orthorhombic Ag2Au2TeSe (Cmm2, orthorhombic) was studied in M06-SX (remark: doubtful: it includes the strain energy of another functional's geometry), where its alloy formation enthalpy from the P4mm parent compounds Ag4TeSe and Au4TeSe equals -36.52 meV per atom.